Computed values

Task: estimate the DFT (r2SCAN) result for SmCu2Si2 in I4/mmm (remark: 4f moments left out).
Answer: magnetic moment per formula unit 0.00 μB

Task: estimate the r2SCAN+rVV10 result for KLi3TiO4 in P-1.
Answer: magnetic moment per formula unit 0.00 μB

Task: estimate the DFT (r2SCAN) result for In3Zr4SnTe4 in P-4m2.
Answer: magnetic moment per formula unit 0.00 μB

Task: estimate the DFT-LDA result for CuAu3Al2 in Pmn2_1.
Answer: magnetic moment per formula unit 0.00 μB

Task: estimate the DFT (r2SCAN) result for GaGeTe in R-3m.
Answer: magnetic moment per formula unit 0.00 μB

Q: What does r2SCAN+rVV10 give for RhZrSbSe5 in Pm?
A: The magnetic moment per formula unit is 0.00 μB.

Q: What does DFT-LDA give for WReS3Se in P3m1?
A: The magnetic moment per formula unit is 0.00 μB.

Task: estimate the DFT (r2SCAN) result for CoNi2Pd3 in R32 (remark: another spin order may be lower).
Answer: magnetic moment per formula unit 4.58 μB

Q: What does r2SCAN+rVV10 give for Bi2CuAlS5 in Pmm2?
A: The magnetic moment per formula unit is 0.00 μB.

Task: estimate the r2SCAN+rVV10 result for Ba2SrSeO6 in Fm-3m.
Answer: magnetic moment per formula unit 0.00 μB

Q: What does DFT (r2SCAN) give for Tl2NbV5O16 in P21/m?
A: The magnetic moment per formula unit is 0.00 μB.

Task: estimate the DFT (r2SCAN) result for WMo2N3 in P4/mmm.
Answer: magnetic moment per formula unit 0.00 μB

Task: estimate the DFT (PBEsol) result for Co3Pt3Al2 in Fmmm (remark: another spin order may be lower).
Answer: magnetic moment per formula unit 4.77 μB

Q: What does DFT (PBEsol) give for W5Si3-type Cr5Si3?
A: The magnetic moment per formula unit is 0.00 μB.

Task: estimate the DFT (r2SCAN) result for double perovskite Ba2MnMoO6 in Fm-3m.
Answer: magnetic moment per formula unit 0.00 μB

Q: What does LAK give for RaSrSi in Pnma?
A: The magnetic moment per formula unit is 0.00 μB.

Q: What does DFT (PBEsol) give for Li2MgCoN2 in R3m (remark: not the ground state; doubtful: it relaxed to a cell whose proportions differ from the given one's by over 8%)?
A: The magnetic moment per formula unit is 2.16 μB.

Task: estimate the DFT (r2SCAN) result for ThGeP2N6 in P1.
Answer: magnetic moment per formula unit 0.00 μB

Task: estimate the DFT (r2SCAN) result for BaAgSi in P6_3/mmc.
Answer: magnetic moment per formula unit 0.00 μB

Q: What does DFT (r2SCAN) give for Sm2Pd2In in P4/mbm (remark: 4f moments left out)?
A: The magnetic moment per formula unit is 0.00 μB.

Task: estimate the DFT (r2SCAN) result for LiNbFe2P2 in P4mm.
Answer: magnetic moment per formula unit 4.11 μB

Q: What does hybrid DFT (HSE06) give for GaGeSbO6 in P312?
A: The magnetic moment per formula unit is 0.00 μB.

Q: What does DFT (r2SCAN) give for C14 Laves phase NbFe2?
A: The magnetic moment per formula unit is 4.44 μB.

Q: What does DFT (r2SCAN) give for MgZr3Co8 in R3m?
A: The magnetic moment per formula unit is 8.85 μB.